DFT results

According to AM05, delta-AuSn (P63/mmc) (remark: doubtful: it includes the strain energy of another functional's geometry) has a formation energy of -0.19 eV/atom. Measurements on it find a formation enthalpy of -30.5 kJ/mol (hexagonal, 298 K).
According to PBE0, spinel iron chromium sulfide (Fd-3m, No. 227) has a formation energy of -1.04 eV/atom. In the lab, FeCr2S4 (Fd-3m) shows a formation enthalpy of -0.8392 eV/atom (daubreelite, 298.15 K).
At the PBEsol+D3(BJ) level, Be2CuGaSe4 (I-42m) shows a formation energy of -0.56 eV/atom.
According to PET-OMat-S (machine-learned potential), VPd4Au3 (Fmmm, No. 69) has a formation energy of -0.18 eV/atom.